DFT results

Calculations on AlScB2N4 (Pm, #6) with RPA@r2SCAN (remark: doubtful: the cell and its end members may not have kept one structure) yield an alloy formation enthalpy from the Pm parent compounds ScAl3N4 and ScB3N4 of 124.1 meV atom⁻¹.